Simulation summary

When monoclinic CsAlBP2O8(OH) [P21/c, No. 14] is calculated with DFT-r2SCAN (remark: without LO-TO splitting), the highest-frequency Γ mode without LO–TO splitting is 3805 cm-1. When La2Co2O5 [Pnma] is calculated with r²SCAN+U (remark: without LO-TO splitting), the highest-frequency Γ mode without LO–TO splitting is 629 cm-1. We ran r²SCAN+rVV10 on monoclinic TlCdFCl2 [P21/m, No. 11] (remark: without LO-TO splitting) and found that its highest-frequency Γ mode without LO–TO splitting is 352 cm-1. When LaAl(BO3)2 [R-3] is calculated with DFT-r2SCAN (remark: without LO-TO splitting), the highest-frequency Γ mode without LO–TO splitting is 1265 cm-1. When monoclinic Hg3TeSe2 [Cc, No. 9] is calculated with r²SCAN+rVV10 (remark: without LO-TO splitting), the highest-frequency Γ mode without LO–TO splitting is 176 cm-1. When trigonal PbPa2O6 [P-3m1, No. 164] is calculated with DFT-r2SCAN (remark: without LO-TO splitting), the highest-frequency Γ mode without LO–TO splitting is 685 cm-1. We ran rVV10 on trigonal IrSF [P3m1, No. 156] (remark: without LO-TO splitting) and found that its highest-frequency Γ mode without LO–TO splitting is 444 cm-1. We ran DFT-PBEsol on hexagonal SrPd2Al3 [P6/mmm, No. 191] (remark: without LO-TO splitting) and found that its highest-frequency Γ mode without LO–TO splitting is 385 cm-1.